r2SCAN+rVV10 run on Cr2 Cs4 S5 (space group P-1) finished: mean atomic volume = 31.7 Å³/atom
r²SCAN run on Pd1 Rh1 Sc1 Zr1 (space group F-43m) finished: mean atomic volume = 17.7 Å³/atom